First-principles data

compound	space group	functional	result
trigonal copper gallium diselenide	P3m1	LDA	volume of the conventional unit cell 84.70 Å³; number of formula units Z 1
tetragonal LaTh4N5	I4/m	r2SCAN	volume of the conventional unit cell (Z = 2) 349.6 Å³; volume per atom 17.48 Å³
monoclinic Rb2CuP3S9	Cc	r2SCAN	volume of the conventional unit cell 1791 Å³; number of atoms in the cell 60
tetragonal Ga4C2SSe	I-4	MS2	volume of the conventional unit cell (16 atoms) 268.3 Å³; volume per atom 16.77 Å³
Mn2TiF8	C2/m	r²SCAN+U	volume of the conventional unit cell 265.5 Å³; number of formula units Z 2
orthorhombic ZrGe2O6	C222	PBEsol	volume of the conventional unit cell (Z = 2) 348.3 Å³
InGaSeS	P-3m1	r²SCAN+rVV10	volume of the conventional unit cell (8 atoms) 204.1 Å³
tetragonal Ti3C	P42/mnm	r2SCAN	volume of the conventional unit cell 232.2 Å³; number of atoms in the cell 16
HfZrP	Pnnm	r2SCAN	volume of the conventional unit cell 677.2 Å³; number of formula units Z 12
trigonal Ga2NP	P-3m1	rev-vdW-DF2	volume of the conventional unit cell 53.42 Å³; number of formula units Z 1
tetragonal BeZnS2	I-42d	r2SCAN	volume of the conventional unit cell (Z = 4) 269.0 Å³; volume per atom 16.81 Å³
tetragonal TiTa	P4/mmm	r²SCAN-L	volume of the conventional unit cell 35.02 Å³; number of formula units Z 1; volume per atom 17.51 Å³